DSH+SOC predicts that BaSrSn2N4 (I-4) (under uniaxial strain of -0.5% in the [110] direction) has a computed minimum direct band gap of 2.700 eV.